InAs0.5P0.5/In0.75Al0.25As on InP(001) by HSE06 + spin-orbit coupling -> conduction band offset Ec(In0.75Al0.25As) − Ec(InAs0.5P0.5) 0.113 eV, valence band offset Ev(InAs0.5P0.5) − Ev(In0.75Al0.25As) -0.0694 eV, computed Eg(InAs0.5P0.5) 0.834 eV, computed Eg(In0.75Al0.25As) 0.878 eV